| formula | symmetry | system | method | remark | result | expt. |
|---|---|---|---|---|---|---|
| monoclinic Rh2Pt8Sb | C2/m | - | DFT-r2SCAN | - | E_f -0.05 eV/atom | - |
| monoclinic LiNi2P3O10 | P21/m | T = 600 K | r2SCAN+U | - | frequency at 50% cumulative lattice thermal conductivity 72 cm^-1; frequency at 90% cumulative lattice thermal conductivity 209 cm^-1 | - |
| tetragonal Sn2GeSi | I-42d | point defect B_Si | a hydrogen-like model (on r2SCAN's band mass) | a hydrogen-like estimate | min(ET − EV, EC − ET) for the deepest defect level 0.02 eV; boron acceptor depth relative to the valence band edge 0.02 eV | - |
| Cu2AlBS4 | I-4 | S vacancy, in the growth that favours it most | r2SCAN with HSE06 band edges | - | defect formation energy at mid-gap 2.61 eV | - |
| monoclinic hafnium disulphide (HfS2) | P21/m | T = 600 K | DFT-r2SCAN | - | frequency at 50% cumulative lattice thermal conductivity 58 cm^-1; frequency at 90% cumulative lattice thermal conductivity 119 cm^-1 | - |
| orthorhombic ScPdP | Pnma | - | DFT-r2SCAN | - | nearest-neighbour bond length d(Pd–P) 2.44 angstrom; nearest-neighbour bond length d(Sc–P) 2.68 angstrom | - |
| monoclinic PtRhO4 | P2/m | - | DFT-r2SCAN | - | magnitude of the spin contribution to the rhodium magnetic moment in the presence of SOC 0.37 μ_B; net spin moment with SOC 0.97 μB per formula unit | - |
| orthorhombic TaSbO4 | Pnna | - | DFT-HSE06 | - | theoretical band gap 4.15 eV | TaSbO4 (phase not stated): band gap = 3.7 eV (powder) |
| rhombohedral MgB(11-20) surface | R-3m | d_slab = 4.7 Å | vdW-DF3-opt1 | doubtful: it includes the strain energy of another functional's geometry | surface energy γ 1.68 J m-2 | - |
| tetragonal CaMg2In2 | I4/mmm | - | DFT-r2SCAN | - | wavelength at the reflectance minimum 490 nm; reflectivity at the dip 49 % | - |
| tetragonal MgZnSi2P4 | I-4 | - | DFT-r2SCAN | - | electron Fröhlich coupling constant 0.220; e⁻ polaron binding energy 12 meV; polaron mass for electrons 0.36 mₑ; Fröhlich polaron coupling constant for holes 0.247; polaron binding energy for holes 13 meV; hole-polaron mass m_pol 0.41 mₑ | - |
| tetragonal CeYAg4In2 | P4/mmm | - | DFT-PBEsol | - | E_f -0.33 eV/atom | - |